rhombohedral InCl3 (indium(III) chloride) (R-3) | r2SCAN+rVV10 | nearest neighbours (In–Cl) 2.53 Å
Na3MnBr6 (C2/c) | HSE06 | sizes of the largest moments within atomic spheres (Mn) 4.01 μB